{"formula": "RbGaThBr6", "sg": "P-31c, trigonal", "xc": "r2SCAN+rVV10", "Bader volume averaged over Rb sites [Å3]": 29.6, "Bader volume averaged over Ga sites [Å3]": 24.0, "Bader volume averaged over Th sites [Å3]": 21.4, "Bader volume averaged over Br sites [Å3]": 44.0}
{"formula": "Y4SnCSb", "sg": "Cmcm, orthorhombic", "xc": "r2SCAN meta-GGA", "Bader volume averaged over Y sites [Å3]": 17.2, "Bader volume averaged over Sn sites [Å3]": 47.8, "Bader volume averaged over C sites [Å3]": 18.2, "Bader volume averaged over Sb sites [Å3]": 46.5}